Simulation summary

Task: estimate the derived from G0W0@r²SCAN (with r²SCAN's spin-orbit coupling added) result for BiSeBr in Pnma.
Answer: calculated absolute deviation of the G0W0 bandgap with spin-orbit coupling from 1.7 eV 0.03 eV